Calculated properties

We ran PBE+D3(BJ) on monoclinic In3GaSe3S [Pm] and found that its mean nearest-neighbour (NN) distance of selenium for a coordination number of 3 is 2.599 Å and its mean nearest-neighbour (NN) distance of sulfur for a coordination number of 3 is 2.540 Å.